Simulation summary

Task: estimate the DFT (r2SCAN) result for hexagonal scandium(III) selenite (Sc$_2$(SeO$_3$)$_3$) [P6$_3$/m].
Answer: bulk modulus K 20 GPa

Task: estimate the DFT (r2SCAN) result for cubic Pd$_3$Li [Pm$\bar{3}$m].
Answer: bulk modulus K 134 GPa